First-principles data

Pbcn W2C(101) on P-3m1 La2O2S(0001) by r2SCAN+rVV10 (remark: this method failed a lab check: work of separation) => interface separation energy 2.07 J m-2
cubic Nb (110)/orthorhombic Cs2S (001) by r2SCAN+rVV10 (remark: this method failed a lab check: work of separation) => interface separation energy 1.05 J m-2
cubic Ca2Nb2O7 (110)/orthorhombic GeSe (001) by r2SCAN+rVV10 => interface separation energy 0.69 J m-2, shortest nearest-neighbour distance across the interface 1.80 Å
cubic YSb (100)/tetragonal SnO (001) by r2SCAN+rVV10 (remark: this method failed a lab check: work of separation) => interface separation energy 0.33 J m-2
P42/mnm RuIn3(001) on Ia-3 Sc2O3(100) by r2SCAN+rVV10 => interface separation energy 1.35 J m-2, shortest nearest-neighbour distance across the interface 2.14 Å, dipole-induced potential shift at the interface 0.44 eV
tetragonal MnIr (110)/orthorhombic Sb2S3 (100) by r2SCAN+rVV10 (remark: this method failed a lab check: work of separation) => interface separation energy 2.44 J m-2
trigonal ZrSe2 (0001)/tetragonal CaWO4 (112) by r2SCAN+rVV10 => interface separation energy 0.27 J m-2, shortest nearest-neighbour distance across the interface 2.86 Å, dipole-induced potential shift at the interface -0.08 eV
monoclinic MoO2 (010)/rhombohedral MoS2 (0001) by r2SCAN+rVV10 (remark: this method failed a lab check: work of separation) => interface separation energy 0.22 J m-2
rhombohedral Bi2Te2S (0001)/orthorhombic GeSe (001) by r2SCAN+rVV10 => interface separation energy 0.239 J m-2, shortest nearest-neighbour distance across the interface 3.24 Å
I4/mmm Ba3In2O6(001) on Pa-3 PtAs2(100) by r2SCAN+rVV10 => interface separation energy 0.910 J m-2, shortest nearest-neighbour distance across the interface 1.91 Å
tetragonal TaO2 (110)/monoclinic LaNbO4 (010) by r2SCAN+rVV10 (remark: this method failed a lab check: work of separation) => interface separation energy 1.34 J m-2
orthorhombic MoO3 (100)/cubic YPtSb (110) by r2SCAN+rVV10 => interface separation energy 1.29 J m-2, shortest nearest-neighbour distance across the interface 2.03 Å, dipole-induced potential shift at the interface 2.62 eV
P63/mmc Ta2GaC(0001) on P-62m SrAs(10-10) by r2SCAN+rVV10 (remark: this method failed a lab check: work of separation) => interface separation energy 2.44 J m-2
orthorhombic CaZrO3 (001)/cubic ZnGa2O4 (110) by r2SCAN+rVV10 => interface separation energy 2.51 J m-2, shortest nearest-neighbour distance across the interface 1.86 Å, dipole-induced potential shift at the interface -1.59 eV
Fm-3m AgCl(100) on I4mm BaSrTi2O6(110) [perovskite (100)] by r2SCAN+rVV10 => interface separation energy 1.12 J m-2, shortest nearest-neighbour distance across the interface 2.55 Å, dipole-induced potential shift at the interface 0.268 eV
cubic GeTe (100)/monoclinic As2Te3 (100), fit 2 by r2SCAN+rVV10 => interface separation energy 0.327 J m-2, shortest nearest-neighbour distance across the interface 3.05 Å, dipole-induced potential shift at the interface -0.0227 eV
tetragonal NdOBr (001)/cubic ZnSe2 (100) by r2SCAN+rVV10 => interface separation energy 0.203 J m-2, shortest nearest-neighbour distance across the interface 3.42 Å, dipole-induced potential shift at the interface -0.129 eV
cubic RbF (100)/tetragonal Sr2TiO4 (001), fit 2 by r2SCAN+rVV10 => interface separation energy 0.313 J m-2, shortest nearest-neighbour distance across the interface 2.64 Å, dipole-induced potential shift at the interface -0.917 eV
hexagonal CdSe (10-10)/tetragonal BaWO4 (101) by r2SCAN+rVV10 => interface separation energy 0.48 J m-2, shortest nearest-neighbour distance across the interface 2.27 Å, dipole-induced potential shift at the interface 1.77 eV
orthorhombic Nb2C (100)/orthorhombic Na2PtO2 (011) by r2SCAN+rVV10 (remark: this method failed a lab check: work of separation) => interface separation energy 2.36 J m-2
hexagonal Ti2AlC (0001)/trigonal CaZn2P2 (0001) by r2SCAN+rVV10 (remark: this method failed a lab check: work of separation) => interface separation energy 2.77 J m-2
tetragonal TiAl3 (001)/monoclinic Ni3Sn4 (001) by r2SCAN+rVV10 => interface separation energy 2.81 J m-2, shortest nearest-neighbour distance across the interface 2.34 Å, contact potential -0.09 eV
hexagonal Tm (0001)/cubic AuZn (110) by r2SCAN+rVV10 => interface separation energy 3.24 J m-2, shortest nearest-neighbour distance across the interface 2.82 Å, contact potential -1.58 eV
tetragonal Cu2CdGeSe4 (001)/tetragonal Ga2AsP (100) [zincblende (110)] by r2SCAN+rVV10 => interface separation energy 0.54 J m-2, shortest nearest-neighbour distance across the interface 2.21 Å, dipole-induced potential shift at the interface 0.30 eV
tetragonal In (001)/orthorhombic AlGaN2 (100) [wurtzite (11-20)], fit 2 by r2SCAN+rVV10 (remark: this method failed a lab check: work of separation) => interface separation energy 1.25 J m-2
cubic YPtSb (110)/tetragonal InGaSb2 (100) [zincblende (110)] by r2SCAN+rVV10 => interface separation energy 1.63 J m-2, shortest nearest-neighbour distance across the interface 2.77 Å
hexagonal AlB2 (10-12)/tetragonal YVO4 (100) by r2SCAN+rVV10 (remark: this method failed a lab check: work of separation) => interface separation energy 1.22 J m-2
cubic LaP (100)/orthorhombic YF3 (010) by r2SCAN+rVV10 => interface separation energy 0.57 J m-2, shortest nearest-neighbour distance across the interface 2.54 Å, dipole-induced potential shift at the interface 0.22 eV
rhombohedral KTbS2 (0001)/rhombohedral BaSiF6 (11-20) by r2SCAN+rVV10 => interface separation energy 0.254 J m-2, shortest nearest-neighbour distance across the interface 2.62 Å, dipole-induced potential shift at the interface -0.435 eV
Zn (0001)/Si2N2O (010) by r2SCAN+rVV10 (remark: this method failed its lab check) => work of interfacial separation per unit area 1.06 J m-2, work of adhesion (capped at twice the metal surface energy) 1.06 J m-2, Young's contact angle 33 degrees
tetragonal Cu2CdGeSe4 (001)/tetragonal InGaP2 (001) [zincblende (100)] by r2SCAN+rVV10 => interface separation energy 1.50 J m-2, shortest nearest-neighbour distance across the interface 2.22 Å, dipole-induced potential shift at the interface -0.36 eV
tetragonal NbAs (101)/hexagonal Zr (10-10) by r2SCAN+rVV10 => interface separation energy 3.70 J m-2, shortest nearest-neighbour distance across the interface 2.58 Å, contact potential 0.66 eV